Simulation summary

Q: What does r2SCAN meta-GGA give for the (10-10) surface plane of Cu3Sn (P63/mmc) (Sn-terminated, with Cu beneath)?
A: The isotropic part of the surface stress tensor (positive for tension) is 2.3 N/m.

Q: What does r2SCAN meta-GGA give for the (001) surface plane of LaCuMgSe3 (P21/m) (Se-terminated, with MgSe beneath)?
A: The isotropic part of the surface stress tensor (positive for tension) is 2.0 N/m.

Task: estimate the r2SCAN meta-GGA result for the (0001) surface plane of BaCu4As2 (R-3m) (Cu-terminated, with Cu and As beneath).
Answer: isotropic part of the surface stress tensor (positive for tension) -0.3 N/m

Q: What does r2SCAN meta-GGA give for the (001) surface plane of ZrRhZn (Cmcm) (terminated by half a plane of Zn, with ZrRh beneath)?
A: The isotropic part of the surface stress tensor (positive for tension) is 1.6 N/m.